Ge4F4I3Br (Cm) | r2SCAN+rVV10+SOC | unit cell volume: 592.2 Å³ | number of atoms in the cell: 24 | volume per atom: 24.68 Å³
C6H14O5 (P21) | r2SCAN+rVV10 | unit cell volume: 375.5 Å³ | number of formula units Z: 2
Ba2TiSnO6 (P4/mmm) | DFT (PBEsol) | unit cell volume: 132.9 Å³ | number of formula units Z: 1
Nb5C2Ge2Sn (R3m) | DFT (PBEsol) | unit cell volume (hexagonal axes): 523.2 Å³ | number of formula units Z: 3
ordered Al0.6In0.4N (R-3m) | r2SCAN meta-GGA | unit cell volume (hexagonal axes, 30 atoms): 299.5 Å³
NaAuHPS4 (P1) | r2SCAN+SOC | unit cell volume (Z = 1): 187.2 Å³
ZnBeSiO4 (I212121) | r2SCAN meta-GGA | unit cell volume: 267.4 Å³ | number of formula units Z: 4
RbAuSe (Cmcm) | r2SCAN meta-GGA | unit cell volume: 395.9 Å³ | number of atoms in the cell: 12 | volume per atom: 32.99 Å³
Cs2AlRe(CN)6 (Fm-3m) | r2SCAN+rVV10 | unit cell volume (Z = 4): 1096 Å³
B4C (Cm) | BLYP | unit cell volume: 221.7 Å³ | number of atoms in the cell: 30
Mg2TiB4O (R-3m) | DFT (PBE) | unit cell volume (hexagonal axes, 24 atoms): 223.9 Å³
ordered Mg0.25Zn0.75S (Pm-3m) | DFT-LDA | unit cell volume: 127.7 Å³ | number of atoms in the cell: 8